Crystal; Symmetry; Theory; Cv(50 K) [J/(mol K)]; Cv(100 K) [J/(mol K)]; Cv(200 K) [J/(mol K)]; Cv(298 K) [J/(mol K)]; Cv(600 K) [J/(mol K)]; Cv(1000 K) [J/(mol K)]; lab value
hexagonal lithium iodide (LiI); -; r2SCAN+rVV10; 21.2; 31.0; 42.4; 46.2; 48.8; 49.6; LiI (Fm-3m): heat capacity 51 J/(mol K) (298 K)
AuSc3O6; P-1; r²SCAN; 21; 69; 148; 190; 231; 243; -
Sc₂AsTe; P6₃/mmc; r²SCAN; 25.6; 62.0; 87.2; 94.0; 98.4; 99.2; -
tantalum oxytrifluoride (TaOF₃); Cmcm; r2SCAN+rVV10; 21.0; 50.5; 83.5; 99.0; 116.5; 121.5; -
double perovskite Ba₂ZnMoO₆; -; r²SCAN; 44; 103; 172; 204; 236; 244; -
KW₃Cl₉; P-31m; r2SCAN+U; 108; 199; 277; 300; 318; 322; -
BaPdSi; P2₁3; r²SCAN; 29.4; 50.4; 65.7; 70.5; 73.8; 74.4; -
Cd₃Te₂S; P3m1; r2SCAN+rVV10; 70.2; 113.4; 138.0; 144.0; 148.2; 149.4; -